DFT results

According to r2SCAN, trigonal Na2GeTeO6 in P-31c, trigonal (temperature: 300) has a τ_4ph⁻¹/τ_tot⁻¹ for heat-carrying modes (r2SCAN-BTE, T = 300 K) of 8 % and a phonon mean free path at which the normalized cumulative κ_L reaches 0.5 (BTE with r2SCAN, T = 300 K) of 33.5 nm.

At the r2SCAN level, Ra2TiO4 in C2/m (temperature: 300) shows a τ_4ph⁻¹/τ_tot⁻¹ for heat-carrying modes (r2SCAN-BTE, T = 300 K) of 19 % and a phonon mean free path at which the normalized cumulative κ_L reaches 0.5 (BTE with r2SCAN, T = 300 K) of 9.9 nm.

According to r²SCAN+rVV10, PtZrSe4 in P-3m1 (temperature: 300) has a τ_4ph⁻¹/τ_tot⁻¹ for heat-carrying modes (r2SCAN-BTE, T = 300 K) of 6 % and a phonon mean free path at which the normalized cumulative κ_L reaches 0.5 (BTE with r2SCAN, T = 300 K) of 90.8 nm.